Calculated properties

La5RhTe4 [C2/m] by r²SCAN+rVV10 → cell volume V (Z = 4) 1306 Å³